DFT results

## Nb2NClF6 (Pma2)
r²SCAN+D4 results
magnetic moment: 0.00 μB/formula unit